Computed values

Pb$_2$GeSbS$_5$ (Cmc2$_1$) was studied in r2SCAN+rVV10, where its enthalpy of formation equals -0.46 eV/atom.

Y$_4$Ni$_3$Sn (Pmm2) was studied in DFT-r2SCAN, where its Drude plasma energy ħΩ_p equals 2.88 eV, its rms band velocity at the Fermi level equals 2.94 ×10⁵ m/s, its electrical resistivity times electron MFP equals 19.9 ×10⁻¹⁶ Ω m², its lowest Drude plasma frequency equals 1.63 eV, its Drude plasma energy (maximum over directions) equals 3.40 eV and its ρ × λ (best axis) equals 14.8 ×10⁻¹⁶ Ω m².